Computed values

Fe4AlSi3 (P4/mmm), temperature: 1600 | PET-MAD, by classical dynamics at 300 K | linear thermal expansivity at 300 K by molecular dynamics using a universal machine-learned force field: 11.5 ppm/K